| Formula | Symmetry | Case | Theory | Remark | Result |
|---|---|---|---|---|---|
| cubic Rh$_{7}$Ga | Fm$\bar{3}$m | - | r2SCAN | - | heat of formation -0.18 eV/atom |
| triclinic gadolinium digermanate (Gd$_{2}$Ge$_{2}$O$_{7}$) | P1 | - | HSE06 | - | calculated electronic band gap 5.21 eV |
| trigonal AgScP$_{2}$S$_{6}$ | P$\bar{3}$1c | neutral phosphorus vacancy defect, under phosphorus-rich conditions | r²SCAN+rVV10 | - | unrelaxed defect formation energy 6.38 eV; change in net magnetic moment 1 Bohr magnetons |
| BiScTe3 | R3m | Mg on Sc's site | r²SCAN+rVV10 with HSE06 band edges | - | acceptor ionization energy (-1/0) 0.01 eV; (-1/0) thermodynamic transition level below the conduction band edge 1.28 eV |
| tetragonal LaVO4 | I41/amd | -2% uniaxial strain along [100] | PBEsol | - | m$_{e}$* 1.17 m₀ |
| orthorhombic InB$_{4}$N$_{5}$ | Imm2 | - | PET-OMat-S (machine-learned potential) | - | softest optical mode frequency at q = 0 (negative if unstable) 159.6 cm-1; average κ$_{L}$ at room temperature 47.10 W m-1 K-1; average κ$_{L}$ at room temperature (isotopically pure) 49.80 W m-1 K-1 |
| orthorhombic Sr$_{2}$ZnP | Amm2 | - | r²SCAN+rVV10 | - | ρλ figure of merit along the worst transport axis 174 ×10⁻¹⁶ Ω m² |
| Ta(110) on YF3(010) (β-YF3 structure) | - | - | r²SCAN+rVV10 | this method failed a lab check: a work of adhesion's change between two substrates | interface separation energy 0.72 J/m2; adhesion energy W$_{ad}$ (capped at twice the metal's surface energy) 0.72 J/m2; Young contact angle θ$_{Y}$ 138 deg |
| cubic Ga$_{4}$AsP$_{3}$ | P$\bar{4}$3m | europium substituting for gallium | r²SCAN with HSE06 band edges | - | zero-phonon line for electron capture in charge state 0 1.01 eV; Franck–Condon relaxation energy on electron trapping by the 0 charge state 0.11 eV; mean phonon energy of the q → q − 1 electron-capture transition with q = 0 22 meV; classical barrier for electron capture by multiphonon emission at a center of charge 0 1.89 eV; emission peak energy for radiative electron capture in charge state 0 0.90 eV; spectral width of the emission at room temperature (e⁻ capture, initial q = 0) 0.18 eV |
| hexagonal IrPb | P6$_{3}$/mmc | - | r2SCAN | - | net magnetic moment μ 0.00 μ_B/atom |
| tetragonal Mg$_{2}$SeS | P$\bar{4}$m2 | - | r2SCAN | - | electron density-of-states effective mass 0.28 m₀; effective density of states at the conduction band edge at room temperature 3.7e+18 cm^-3; energy separation to the next conduction band 0.61 eV; m$_{h}$* 1.2 m₀; DOS effective mass m*$_{DOS}$ (holes) 4.9 m₀; effective density of states at the valence band edge at room temperature 2.7e+20 cm^-3 |
| hexagonal Zr$_{4}$GaC$_{2}$As | P$\bar{6}$m2 | - | r2SCAN | - | shear elastic modulus 93.2 GPa; Young's modulus (Y) 231 GPa; ν 0.24; density 6.61 g/cm³; modulus of hydrostatic compression 148 GPa; universal elastic anisotropy index 0.08 |